Compound; Symmetry; Theory; Result
CoF3; P42/mnm; r2SCAN+U; "conventional cell volume 191.7 Å³; number of formula units Z 4"
SrCaSn2O6; Imm2; PBEsol; "conventional cell volume 257.7 Å³; number of formula units Z 2; volume per atom 12.89 Å³"
Na2BiNbO6; Fm-3m; PBEsol; "conventional cell volume 521.2 Å³; number of atoms in the cell 40; volume per atom 13.03 Å³"
Cs2RbMn3F9; P63/mmc; PBE+U; "conventional cell volume (30 atoms) 522.6 Å³; volume per atom 17.42 Å³"
Bi4Ge3O12; I-43d; r2SCAN+D3; "conventional cell volume 1152 Å³; number of atoms in the cell 76"
WIrO6; P4/mmm; PET-MAD-S 1.6 (machine-learned potential); "conventional cell volume 107.5 Å³; number of atoms in the cell 8"
Y3Ga5O12; Ia-3d; r2SCAN; "conventional cell volume 1853 Å³; number of formula units Z 8"
Ba2Cu2Cd2O5; C2/m; r2SCAN; "conventional cell volume (22 atoms) 337.3 Å³; volume per atom 15.33 Å³"
Sr4Pd3Ge; Amm2; r2SCAN; "conventional cell volume 453.3 Å³; number of formula units Z 2; volume per atom 28.33 Å³"
Hf3Ti2Rh3; P63/mcm; r2SCAN; "conventional cell volume 277.8 Å³; number of formula units Z 2"
SnSe9; C2; PBE; "conventional cell volume 567.8 Å³; number of formula units Z 2"
Sr2MgIr4Ge3; P-4m2; r2SCAN; "conventional cell volume (Z = 1) 189.6 Å³; volume per atom 18.96 Å³"
ZrGe2SiO8; Immm; rigid-ion Morse (force field); conventional cell volume (24 atoms) 242.0 Å³
NaLiSi4N6; Cm; PBE; "conventional cell volume 249.7 Å³; number of atoms in the cell 24; volume per atom 10.40 Å³"
Ge5Si2C; P3m1; SevenNet-0 (machine-learned potential); conventional cell volume (Z = 1) 155.5 Å³
Ta2NbCN2; Amm2; PET-MAD-S 1.6 (machine-learned potential); "conventional cell volume 139.6 Å³; number of atoms in the cell 12; volume per atom 11.63 Å³"
AuAlSeTe; I212121; PET-MAD-S 1.6 (machine-learned potential); "conventional cell volume 436.6 Å³; number of atoms in the cell 16"
Li2BaTiTe4; I-42m; r2SCAN; "conventional cell volume 529.1 Å³; number of atoms in the cell 16"
Y2AlInI8; P-1; rVV10; conventional cell volume (12 atoms) 499.5 Å³
MgV2O6; C2/m; PBE; conventional cell volume (18 atoms) 247.5 Å³
NaTi2Te2Se; R-3m; r2SCAN; "conventional cell volume (hexagonal axes) 423.2 Å³; number of atoms in the cell 18"
KLi11Au6Sn6; P-3m1; r2SCAN+rVV10; "conventional cell volume (Z = 1) 450.5 Å³; volume per atom 18.77 Å³"
Ba2ZrPbO6; Fm-3m; WC; "conventional cell volume 602.2 Å³; number of formula units Z 4"
InGaAl4Sb2As4; Cm; r2SCAN; conventional cell volume (24 atoms) 620.6 Å³